With mBJ, we obtain for KGaSnSeS3 (P1) (remark: doubtful) a hole mass (harmonic mean over directions) of 1.737 m_e.
Calculations on BaLaOF3 (P4/nmm) with r2SCAN yield an energy of formation of -4.15 eV/atom.
With HSE06, we obtain for monoclinic Pr2Ti2O7 a volume of 12.5 Å³/atom.
Calculations on Ga3BP4 (Amm2) with r2SCAN yield a hole mass (harmonic mean over directions) of 0.237 m_e.